Simulation summary

[r²SCAN] Co1 Fe2 Nb3 (space group P4/mmm): mean atomic volume = 15 A^3/atom
[r²SCAN] Cr1 Cu1 Hf1 S4 (space group P2/m): mean atomic volume = 18 A^3/atom